At the PBEsol+SOC level, C11b Hf<sub>2</sub>Cu shows an intraband plasma frequency Ω<sub>p</sub> of 3.4 eV, an rms Fermi velocity of 0.42 ×10⁶ m/s, a N(E<sub>F</sub>) for both spins of 0.46 per eV per atom, a λ<sub>e</sub>-ph of 0.29, a λ<sub>tr</sub> of 0.31 and a phonon energy at which the cumulative transport electron-phonon coupling reaches half its total of 12 meV. At the PBEsol+U level, LaV2 (P6/mmm) (remark: not the ground state; doubtful) shows a DOS near E<sub>F</sub> (about ±0.2 eV) of 1.609 states/eV per atom and a mean Fermi speed of 2.627 10⁵ m/s.